{"compound": "AgInSe2(103) (I-42d)/AgInS2(103) (I-42d) heterojunction, coincidence cell 3", "method": "HSE06", "remark": "not checked against measurements", "valence band discontinuity ΔE_v (positive if higher in AgInSe2) [eV]": 0.34, "conduction band discontinuity ΔE_c (positive if higher in AgInSe2) [eV]": -0.23}
{"compound": "B6As(10-11) (R-3m)/RbI(100) (Fm-3m) heterojunction", "method": "r²SCAN+rVV10 with HSE06 band edges", "valence band discontinuity ΔE_v (positive if higher in B6As) [eV]": 0.59, "conduction band discontinuity ΔE_c (positive if higher in B6As) [eV]": -0.62}
{"compound": "Si3Ge(112) (P-4m2) [diamond structure (110)]/HgCdTe2(100) (P-4m2) [zincblende (110)] heterojunction", "method": "r²SCAN+rVV10 with HSE06 band edges", "valence band discontinuity ΔE_v (positive if higher in Si3Ge) [eV]": 0.16, "conduction band discontinuity ΔE_c (positive if higher in Si3Ge) [eV]": 0.55}
{"compound": "MgTe(10-10) (P63mc)/WSe2(0001) (P63/mmc) heterojunction", "method": "r²SCAN+rVV10 with HSE06 band edges", "valence band discontinuity ΔE_v (positive if higher in MgTe) [eV]": -0.804, "conduction band discontinuity ΔE_c (positive if higher in MgTe) [eV]": 0.894}
{"compound": "HfO2(110) (Fm-3m)/CdSe(110) (F-43m) heterojunction", "method": "r²SCAN+rVV10 with HSE06 band edges", "valence band discontinuity ΔE_v (positive if higher in HfO2) [eV]": -2.02, "conduction band discontinuity ΔE_c (positive if higher in HfO2) [eV]": 2.02}
{"compound": "ZnTe(110) (F-43m)/AuBr(001) (P42/ncm) heterojunction", "method": "r²SCAN+rVV10 with HSE06 band edges", "valence band discontinuity ΔE_v (positive if higher in ZnTe) [eV]": 0.580, "conduction band discontinuity ΔE_c (positive if higher in ZnTe) [eV]": 0.111}
{"compound": "Fm-3m KF(100) on Fm-3m MgO(100)", "method": "r²SCAN+rVV10 with HSE06 band edges", "valence band discontinuity ΔE_v (positive if higher in KF) [eV]": -2.85, "conduction band discontinuity ΔE_c (positive if higher in KF) [eV]": -1.14}
{"compound": "Y3Al5O12(110) (Ia-3d)/CdSe(110) (F-43m) heterojunction", "method": "r²SCAN+rVV10 with HSE06 band edges", "valence band discontinuity ΔE_v (positive if higher in Y3Al5O12) [eV]": -1.81, "conduction band discontinuity ΔE_c (positive if higher in Y3Al5O12) [eV]": 3.04}
{"compound": "Ba4As2O(101) (I4/mmm)/ZnSiO3(100) (C2/c) heterojunction, coincidence cell 2", "method": "r²SCAN+rVV10 with HSE06 band edges", "valence band discontinuity ΔE_v (positive if higher in Ba4As2O) [eV]": 4.12, "conduction band discontinuity ΔE_c (positive if higher in Ba4As2O) [eV]": -0.302}
{"compound": "CaZn2P2(0001) (P-3m1)/ScAlN2(010) (Pmc21) [wurtzite (10-10)] heterojunction", "method": "r²SCAN+rVV10 with HSE06 band edges", "valence band discontinuity ΔE_v (positive if higher in CaZn2P2) [eV]": 1.66, "conduction band discontinuity ΔE_c (positive if higher in CaZn2P2) [eV]": -1.05}
{"compound": "F-43m BN(110) on P-4m2 AlInP2(100) [zincblende (110)]", "method": "r²SCAN+rVV10 with HSE06 band edges", "valence band discontinuity ΔE_v (positive if higher in BN) [eV]": -2.22, "conduction band discontinuity ΔE_c (positive if higher in BN) [eV]": 1.38}
{"compound": "Dy2O3(110) (Ia-3)/Ga7Te10(01-12) (R32) heterojunction", "method": "r²SCAN+rVV10 with HSE06 band edges", "remark": "4f levels left out", "valence band discontinuity ΔE_v (positive if higher in Dy2O3) [eV]": -2.49, "conduction band discontinuity ΔE_c (positive if higher in Dy2O3) [eV]": 1.52}
{"compound": "Fm-3m LiBr(100) on F-43m CuCl(110), fit 2", "method": "r²SCAN+rVV10 with HSE06 band edges", "valence band discontinuity ΔE_v (positive if higher in LiBr) [eV]": -1.45, "conduction band discontinuity ΔE_c (positive if higher in LiBr) [eV]": 2.32}
{"compound": "ZrO2(111) (Fm-3m)/Ac2O3(0001) (P-3m1) heterojunction", "method": "r²SCAN+rVV10 with HSE06 band edges", "valence band discontinuity ΔE_v (positive if higher in ZrO2) [eV]": -1.68, "conduction band discontinuity ΔE_c (positive if higher in ZrO2) [eV]": -1.57}
{"compound": "ZnSe(110) (F-43m)/CdSnP2(110) (I-42d) heterojunction", "method": "r²SCAN+rVV10 with HSE06 band edges", "remark": "not checked against measurements", "valence band discontinuity ΔE_v (positive if higher in ZnSe) [eV]": -0.47, "conduction band discontinuity ΔE_c (positive if higher in ZnSe) [eV]": 0.68}
{"compound": "PdSe2(001) (Pbca)/ZrSe3(101) (P21/m) heterojunction", "method": "r²SCAN+rVV10 with HSE06 band edges", "valence band discontinuity ΔE_v (positive if higher in PdSe2) [eV]": 0.50}
{"compound": "LiI(100) (Fm-3m)/CsF(100) (Fm-3m) heterojunction", "method": "r²SCAN+rVV10 with HSE06 band edges", "valence band discontinuity ΔE_v (positive if higher in LiI) [eV]": 1.16, "conduction band discontinuity ΔE_c (positive if higher in LiI) [eV]": -1.22}
{"compound": "FeP2(101) (Pnnm)/GaAs(100) (F-43m) heterojunction", "method": "r²SCAN+rVV10 with HSE06 band edges", "valence band discontinuity ΔE_v (positive if higher in FeP2) [eV]": -0.407, "conduction band discontinuity ΔE_c (positive if higher in FeP2) [eV]": -0.0988}
{"compound": "ScN(100) (Fm-3m)/TiPtSn(100) (F-43m) heterojunction", "method": "r²SCAN+rVV10 with HSE06 band edges", "valence band discontinuity ΔE_v (positive if higher in ScN) [eV]": 0.162, "conduction band discontinuity ΔE_c (positive if higher in ScN) [eV]": -0.121}
{"compound": "SrF2(111) (Fm-3m)/Ge(111) (Fd-3m) heterojunction", "method": "r²SCAN+rVV10 with HSE06 band edges", "valence band discontinuity ΔE_v (positive if higher in SrF2) [eV]": -4.79, "conduction band discontinuity ΔE_c (positive if higher in SrF2) [eV]": 3.61}
{"compound": "TaVO5(010) (Pnma)/ThO2(111) (Fm-3m) heterojunction", "method": "r²SCAN+rVV10 with HSE06 band edges", "valence band discontinuity ΔE_v (positive if higher in TaVO5) [eV]": -0.92, "conduction band discontinuity ΔE_c (positive if higher in TaVO5) [eV]": -3.45}
{"compound": "AgScO2(0001) (R-3m)/CuInS2(101) (I-42d) heterojunction", "method": "r²SCAN+rVV10 with HSE06 band edges", "valence band discontinuity ΔE_v (positive if higher in AgScO2) [eV]": -0.164, "conduction band discontinuity ΔE_c (positive if higher in AgScO2) [eV]": 2.17}
{"compound": "AlGaAs2(100) (P-4m2) [zincblende (110)]/Bi2O2Se(103) (I4/mmm) heterojunction", "method": "r²SCAN+rVV10 with HSE06 band edges", "valence band discontinuity ΔE_v (positive if higher in AlGaAs2) [eV]": 0.72}
{"compound": "SrH2(001) (Pnma)/ZrSe2(0001) (P-3m1) heterojunction", "method": "r²SCAN+rVV10 with HSE06 band edges", "valence band discontinuity ΔE_v (positive if higher in SrH2) [eV]": 0.20, "conduction band discontinuity ΔE_c (positive if higher in SrH2) [eV]": 3.57}
{"compound": "SiC(110) (F-43m)/B6P(10-11) (R-3m) heterojunction", "method": "r²SCAN+rVV10 with HSE06 band edges", "valence band discontinuity ΔE_v (positive if higher in SiC) [eV]": 0.0970, "conduction band discontinuity ΔE_c (positive if higher in SiC) [eV]": -0.882}
{"compound": "Fd-3m Lu2Ti2O7(100) on Pca21 ZrO2(100)", "method": "r²SCAN+rVV10 with HSE06 band edges", "valence band discontinuity ΔE_v (positive if higher in Lu2Ti2O7) [eV]": -0.68, "conduction band discontinuity ΔE_c (positive if higher in Lu2Ti2O7) [eV]": -1.91}
{"compound": "SrGd2O4(100) (Pnma)/HfSiO4(100) (I41/amd) heterojunction", "method": "r²SCAN+rVV10 with HSE06 band edges", "remark": "4f levels left out", "valence band discontinuity ΔE_v (positive if higher in SrGd2O4) [eV]": 1.32, "conduction band discontinuity ΔE_c (positive if higher in SrGd2O4) [eV]": -0.88}
{"compound": "ZnSnSb2(110) (I-42d)/AgI(110) (F-43m) heterojunction", "method": "r²SCAN+rVV10 with HSE06 band edges", "remark": "not checked against measurements", "valence band discontinuity ΔE_v (positive if higher in ZnSnSb2) [eV]": 1.13, "conduction band discontinuity ΔE_c (positive if higher in ZnSnSb2) [eV]": -0.78}
{"compound": "XeF2(110) (I4/mmm)/GeSb2Te4(0001) (R-3m) heterojunction", "method": "r²SCAN+rVV10 with HSE06 band edges", "valence band discontinuity ΔE_v (positive if higher in XeF2) [eV]": -3.25}
{"compound": "BeO(0001)B (P63mc)/MoS2(0001) (P63/mmc) heterojunction, coincidence cell 2", "method": "r²SCAN+rVV10 with HSE06 band edges", "valence band discontinuity ΔE_v (positive if higher in BeO) [eV]": -1.90, "conduction band discontinuity ΔE_c (positive if higher in BeO) [eV]": 6.24}
{"compound": "Bi2Se3O10(11-1) (C2/c)/GaSb(110) (F-43m) heterojunction", "method": "r²SCAN+rVV10 with HSE06 band edges", "valence band discontinuity ΔE_v (positive if higher in Bi2Se3O10) [eV]": -3.46, "conduction band discontinuity ΔE_c (positive if higher in Bi2Se3O10) [eV]": 0.619}
{"compound": "HfS2(0001) (P-3m1)/AuI(001) (P42/ncm) heterojunction", "method": "r²SCAN+rVV10 with HSE06 band edges", "valence band discontinuity ΔE_v (positive if higher in HfS2) [eV]": -1.27, "conduction band discontinuity ΔE_c (positive if higher in HfS2) [eV]": -1.53}